First-principles data

formula  symmetry  case  functional  result
Y2AgIn3  P3m1  -  r²SCAN  absorption of a small sphere in water (400 to 700 nm) 13 μm²/μm³; absorption of a small sphere in water (700 to 1350 nm) 3.4 μm²/μm³
Hf₂Ge  P-62m, hexagonal  -  r²SCAN  shear modulus 84.9 GPa; Young's modulus 212 GPa; Poisson ratio 0.25; density 12.2 g/cm³; hydrostatic bulk modulus 140 GPa; universal anisotropy index 0.19
Fe₄PdNi₅  Pmmm, orthorhombic  -  PBEsol  longitudinal speed of sound in a polycrystal 6.051 km/s; transverse speed of sound in a polycrystal 3.187 km/s; elastic Debye temperature 474.0 K
Cu5O2(PO4)2  P-1  (001) surface, ending in 2 O over Cu  r²SCAN  outer atoms move out from slab middle (O) 0.06 Å